Task: estimate the r²SCAN result for La₂ScPt₄Zn₃ (#115).
Answer: incompressibility 113 GPa

Task: estimate the r2SCAN+U result for Cr₂SiO₄ (#70).
Answer: electron mass parallel to the a-axis 1.1 mₑ, me* along b 1.7 mₑ and electron m* (∥ c) 7.1 mₑ

Task: estimate the r2SCAN+rVV10 result for Fm-3m CaTe(100) on P63/m PrBr3(11-20).
Answer: interface separation energy 0.151 J m⁻², d_min (film–substrate) 3.16 Å and interfacial dipole energy -0.272 eV

Q: What does r2SCAN+rVV10 with HSE06 band edges give for Fm-3m Al(110) on R3m InSe(0001) (remark: this method failed a lab check: a barrier's change between two metals on one substrate)?
A: The n-type SBH is -0.25 eV and the p-type SBH is 1.37 eV.

Task: estimate the r²SCAN result for Mo15N16 (Cm).
Answer: density of states at the Fermi level 0.31 per eV per atom

Task: estimate the r²SCAN result for non-crystalline FeZrP (atomic ratio Fe:Zr:P = 82:5:13) (remark: a learned potential made the glass; this method failed its lab check).
Answer: phonon contribution to the thermal conductivity at room temperature 0.82 W/(m·K)

Task: estimate the r2SCAN+U+rVV10 result for CuRhF5 (C2/c).
Answer: average volume per atom 12.3 Å^3/atom

Task: estimate the GW (G0W0@r2SCAN) result for ZnBeTe₂ (#122).
Answer: calculated band gap Eg 3.16 eV

Task: estimate the optB88-vdW result for Mg₂Sc₂Pd₃Pt₉ (#42).
Answer: calculated band gap Eg 0.00 eV

Q: What does GGA-PBEsol give for Au₂Zn (#36)?
A: The resistivity ρ at 300 K is 9.1 micro-ohm cm.

Q: What does r²SCAN give for SrRh2B2N (I4/mmm)?
A: The D(E) averaged from about 0.4 eV below to about 0.4 eV above EF is 0.253 states/eV per atom.

Task: estimate the r²SCAN result for Zr5TiN6 (C2/m).
Answer: incompressibility 263 GPa

Q: What does HSE give for Ag3IrF7 (Cm)?
A: The calculated smallest direct band-gap energy Eg,dir is 1.73 eV.

Task: estimate the HSE result for Mn2As3P5 (P1).
Answer: enthalpy of formation 0.02 eV/atom

Q: What does r²SCAN give for NaCuPuS₃ (#63)?
A: The zz component of the Na electric-field-gradient tensor in its principal axis system is 0.27 ×10²¹ V/m², the asymmetry parameter η of the Na EFG tensor is 0.99, the abs(CQ) for Na is 0.682 MHz, the frequency of the uppermost Na NQR line is 0.393 MHz, the zz component of the Cu electric-field-gradient tensor in its principal axis system is -0.61 ×10²¹ V/m² and the asymmetry parameter η of the Cu EFG tensor is 0.76.

Task: estimate the r²SCAN result for Ca₂Au₅Ga₃ (#115).
Answer: average volume per atom 20.5 Å^3/atom

Experimentally, MnSnO3 (corundum, R-3c) has a Curie-Weiss temperature of -190 K (powder, high-pressure phase, fit above 50 K).
Task: estimate the r2SCAN+U result for perovskite MnSnO₃ (#62).
Answer: mean-field critical temperature 38 K, Curie-Weiss temperature θCW -61 K, bandwidth of spin-wave excitations 4.4 meV and speed of the fastest magnons 1.6 km/s

Task: estimate the r²SCAN result for TiMoB₄ (#191).
Answer: incompressibility 289 GPa

Task: estimate the r2SCAN+U result for FeSc₂SnO₆ (#1).
Answer: ratio of bulk modulus to shear modulus 2.61, longitudinal sound velocity vL 7.26 km/s, vt 3.66 km/s, average sound velocity 4.10 km/s, Debye temperature (ΘD) 537 K and minimum lattice contribution to the thermal conductivity 1.6 W/(m·K)

Q: What does PET-OMat-S (machine-learned potential) give for Ca3Ga4Sn2 (C2/m)?
A: The lowest optical phonon frequency at Γ (imaginary shown as negative) is 43.44 cm^-1.

Task: estimate the r2SCAN+rVV10 with HSE06 band edges result for ScBO₃(10-11) with a rhombohedral Al₂O₃(01-12) overlayer.
Answer: hole barrier from Al₂O₃ into ScBO₃ -0.36 eV and electron barrier from ScBO₃ into Al₂O₃ 1.52 eV

Q: What does r2SCAN+rVV10 give for CrSe2 (P-3m1)?
A: The second-order elastic constant C11 is 109 GPa, the second-order elastic constant C12 is 35.7 GPa, the second-order elastic constant C13 is 30.0 GPa, the second-order elastic constant C33 is 57.7 GPa, the second-order elastic constant C44 is 15.2 GPa and the second-order elastic constant C14 is -6.2 GPa.

Task: estimate the r²SCAN result for MgSb₂O₂(PO₄)₂ (#1).
Answer: second-order elastic constant C44 38.2 GPa, second-order elastic constant C55 21.0 GPa, second-order elastic constant C66 30.3 GPa, second-order elastic constant C14 16.7 GPa, second-order elastic constant C15 1.1 GPa and second-order elastic constant C16 4.9 GPa

Q: What does HSE06+SOC give for the GaSb/Ga₀.₈₁₂₅Al₀.₁₈₇₅Sb heterojunction, strained to InAs (001)?
A: The electron barrier from GaSb into Ga0.8125Al0.1875Sb is 0.120 eV, the hole barrier from GaSb into Ga0.8125Al0.1875Sb is 0.080 eV, the calculated bandgap of GaSb is 0.610 eV and the calculated bandgap of Ga0.8125Al0.1875Sb is 0.810 eV.